Simulation summary

r²SCAN predicts that Sc3RuGa2Al3 (P-62m) has an elastic shear modulus of 70.5 GPa, a modulus of elasticity in tension of 173 GPa, a Poisson's ratio ν of 0.23, a theoretical density of 4.79 g/cm3, a K of 106 GPa and an elastic anisotropy index Aᵁ of 0.18. r²SCAN predicts that TmIr2P2 (P4/nmm) has an elastic shear modulus of 62 GPa and a modulus of elasticity in tension of 168 GPa. r2SCAN+U gives Y2W2O7 (C2/m) an elastic shear modulus of 96 GPa and a modulus of elasticity in tension of 246 GPa. r²SCAN gives NaSrVO4 (Cmcm) an elastic shear modulus of 24 GPa and a modulus of elasticity in tension of 63 GPa.